Calculated properties

1. SnGeSe2 (Pmc21), isolated sheet, N = 2 layers: LDA cleavage energy 0.47 J/m2
2. BiSb3Te6 (Pm), isolated sheet, 1L: PBE+D3(BJ) cleavage energy 0.45 J/m2
3. V2CO2 (I-4m2), isolated sheet, N = 3 layers: PBE+D3(BJ) cleavage energy 0.46 J/m2
4. 1T-stannic selenide, isolated sheet, N = 5 layers: PBE+D3(BJ) cleavage energy 0.38 J/m2